First-principles data

Crystal, Symmetry, Method, Result
Au2SrAs2, P4/nmm, GGA-PBEsol, unit cell volume (Z = 2) 216.4 Å³; volume per atom 21.64 Å³
MnVK2H6, Fm-3m, r2SCAN+rVV10, unit cell volume 476.0 Å³; number of atoms in the cell 40; volume per atom 11.90 Å³